First-principles data

Crystal  Symmetry  System  Functional  Remark  Result  experiment
K3Po2S  P-62m  -  r2SCAN+rVV10  -  ΔE<sub>f</sub> -0.92 eV atom⁻¹  -
SrBaAsI  #160  +1.6% (11-20) biaxial strain  PBEsol  -  wavenumber of the lowest-lying optical phonon at the Brillouin zone centre (negative if imaginary) 49.13 cm⁻¹  -
MoTeS/hafnium disulfide bilayer  -  -  r2SCAN+rVV10  -  interlayer binding energy per unit area 15.60 meV Å⁻²; vertical distance between the layers 3.331 Å; dipole-induced potential step at the interface 0.006 eV  -
Au<sub>5</sub>Cr  #12  -  PBEsol+SOC  -  N(E) within ~0.4 eV of E<sub>F</sub> 0.457 states/eV per atom; maximum atom-resolved spin moment 3.564 μ_B; largest orbital moment magnitude on any atom 0.026 μ_B  -
IrFeLi<sub>4</sub>O<sub>6</sub>  #5  -  r2SCAN+U shifted to the HSE06 gap  -  RI (long-wavelength limit) 2.75; ε<sub>∞</sub> 7.54; Δn (long-wavelength limit) 0.897; birefringence Δn at 589 nm 2.242; lowest photon energy with direct absorption coefficient α<sub>dir</sub> ≥ 1 μm⁻¹ 1.54 eV; calculated E<sub>onset</sub> − E<sub>g</sub> 0.05 eV  -
La2Ag2ZnHgGa4  C222  -  HSE06  -  N(E) within ~0.4 eV of E<sub>F</sub> 0.326 states/eV per atom; excess enthalpy over a mechanical mixture of I-4m2 LaAgZnGa<sub>2</sub> and I-4m2 LaAgHgGa<sub>2</sub> -1.829 meV/atom  -
Sn<sub>2</sub>Al<sub>4</sub>NiY  #166  -  PET-OMat-S (machine-learned potential)  without LO-TO splitting  top zone-centre optical mode 334 cm⁻¹  -
CH3F2NOS  P-1  +1% biaxial strain in the (100) plane  MACE-MPA-0+D3(BJ) (machine-learned potential)  doubtful: it relaxed to a cell whose proportions differ from the given one's by over 8%  strain energy E<sub>s</sub> 0.180 meV/atom; direction-averaged in-plane stress σ<sub>ip</sub> (positive for tension) 0.234 GPa  -
CaMg9Pd3  C2/m  -  r2SCAN  -  400–700 nm absorption cross section per volume of a sphere in water in the small-particle limit 29 μm²/μm³; 700–1350 nm absorption cross section per volume of a sphere in water in the small-particle limit 2.4 μm²/μm³  -
83SiO<sub>2</sub>-17Li<sub>2</sub>O glass (mol%)  -  -  r2SCAN+rVV10  a learned potential made the glass  mass density 2.390 g/cc; Young's modulus 69.364 GPa; average cation coordination 3.919; bond length averaged over all bonds 1.727 Å; energy of formation ΔE<sub>f</sub> -2.872 eV atom⁻¹  -
MoSrSbO<sub>6</sub>  #163  -  r2SCAN+U  -  elastic stiffness C11 227 GPa; elastic stiffness C12 126 GPa; elastic stiffness C13 49.8 GPa; elastic stiffness C33 95.4 GPa; elastic stiffness C44 34.6 GPa; elastic stiffness C15 16.3 GPa  -
ZnCrP2O7  P-1  -  r2SCAN+U shifted to the HSE06 gap  -  RI (long-wavelength limit) 1.69; ε<sub>∞</sub> 2.87; refractive index at 589 nm 1.71; Δn (long-wavelength limit) 0.038; birefringence Δn at 589 nm 0.038; reciprocal dispersive power 56  -
C<sub>2</sub>H<sub>2</sub>F<sub>3</sub>KO<sub>4</sub>S  #14  -  HSE06  -  calculated minimum direct energy gap 7.77 eV; calculated band gap with SOC 7.75 eV  -
Gd<sub>2</sub>C  #166  uniaxial [0001] strain of -1%  PBEsol  -  N(E) within ~0.2 eV of E<sub>F</sub> 0.655 states/eV per atom; ⟨v<sub>F</sub>⟩ 2.877 10⁵ m/s; near-E<sub>F</sub> spin polarization -0.31 %; maximum atom-resolved spin moment 7.081 μ_B; strain energy E<sub>s</sub> 0.291 meV/atom; longitudinal stress in uniaxial tension (+) or compression (−) -0.655 GPa  -
orthorhombic dicalcium stannide (100) on silica(001) [I-42d]  -  -  r2SCAN+rVV10 with HSE06 band edges  -  E<sub>v</sub>(Ca<sub>2</sub>Sn) - E<sub>v</sub>(SiO<sub>2</sub>) 6.97 eV; E<sub>c</sub>(Ca<sub>2</sub>Sn) - E<sub>c</sub>(SiO<sub>2</sub>) -0.48 eV  -
Ir<sub>2</sub>CdSe<sub>4</sub>  #227  -  r2SCAN  -  volume per atom 22.0 Å^3/atom  -
CaCdS2  R-3m  -  r2SCAN+rVV10  -  bulk modulus B 74 GPa  -
titanium silicon carbide/AlGaN<sub>2</sub>(000-1) Schottky contact  -  -  r2SCAN with HSE06 band edges  this method failed its lab check  Schottky barrier Φ<sub>n</sub> 1.51 eV; Schottky barrier Φ<sub>p</sub> 2.68 eV  -
Sc<sub>8</sub>C<sub>3</sub>NSe<sub>3</sub>  #166  -  r2SCAN  -  ρλ along the worst axis 60.8 ×10⁻¹⁶ Ω m²  -
tetragonal spinel Mn<sub>2</sub>ZnO<sub>4</sub>  -  evaluated at temperature T = 300 K  r2SCAN+U  -  lattice thermal conductivity (κ<sub>l</sub>) along [100] 22 W/mK; lattice contribution to the b-axis thermal conductivity 22 W/mK; lattice thermal conductivity κ<sub>l</sub> in the c direction 14 W/mK  -
Cs3CuCd2F9  C2/m  -  r2SCAN  -  m*<sub>DOS</sub> (electrons) 7.5 m_e; effective conduction band density of states (300 K) 5.2e+20 per cm³; ΔE to next CB (same spin) 1.89 eV; hole effective mass 3.6 m_e; m<sub>dh</sub>* 4.9 m_e; N<sub>v</sub> at 300 K 2.7e+20 per cm³  -
Mo<sub>2</sub>Sc<sub>3</sub>Si<sub>3</sub>  #193  -  r2SCAN  -  N(E<sub>F</sub>) 0.46 per eV per atom  -
Ti4Fe5Sb4  P-43m  (111) surface  r2SCAN  -  surface energy γ 1.58 J/m²  -
ZnCu<sub>2</sub>GeSe<sub>2</sub>S<sub>2</sub>  #31  hydrogen interstitial (H<sub>i</sub>)  r2SCAN with HSE06 band edges  -  (+/−) transition level above the valence band 0.91 eV; (+/−) transition level below the conduction band 0.55 eV  -
BiSn<sub>2</sub>Ga<sub>2</sub> (100)  #127  slab thickness = 4.3 Å  r2SCAN  -  N(E) within ~0.2 eV of E<sub>F</sub> 0.532 states/eV per atom  -
Zn<sub>3</sub>La<sub>3</sub>Ge<sub>2</sub>SbO<sub>14</sub>  #150  free carriers (electrons)  r2SCAN with spin–orbit coupling  -  maximum power factor divided by relaxation time at 300 K 2.8 ×10¹⁰ W/(m K² s); maximum power factor divided by relaxation time at 600 K 7.4 ×10¹⁰ W/(m K² s); maximum power factor divided by relaxation time at 900 K 13 ×10¹⁰ W/(m K² s)  -
A15 V3Si  Pm-3n  -  vdW-DF3-opt2  -  bulk modulus B 205 GPa  bulk modulus = 177 GPa
Rh<sub>4</sub>Sc<sub>4</sub>Y<sub>5</sub>  #87  -  r2SCAN  -  ε<sub>1</sub> at 633 nm -0.12; imaginary part of the dielectric function at 633 nm 16  -
W2SnS3Se3  Cm  -1.6% biaxial strain in the (001) plane  rVV10  -  volume per atom 21.6 Å^3/atom  -
C<sub>20</sub>H<sub>26</sub>CoF<sub>8</sub>N<sub>4</sub>O<sub>10</sub>  #2  -  r2SCAN+rVV10  -  saturation magnetisation μ_0M_s 0.053 T  -
η′-Cu<sub>6</sub>Sn<sub>5</sub>(001)/zinc-blende aluminum antimonide (110) interface  -  -  r2SCAN+rVV10  this method failed a lab check: work of separation  work of separation 1.22 J/m²  -
SnInO<sub>2</sub>  #166  -  r2SCAN  -  elastic stiffness C11 188 GPa; elastic stiffness C12 88.6 GPa; elastic stiffness C13 62.9 GPa; elastic stiffness C33 292 GPa; elastic stiffness C44 29.7 GPa; elastic stiffness C14 -0.8 GPa  -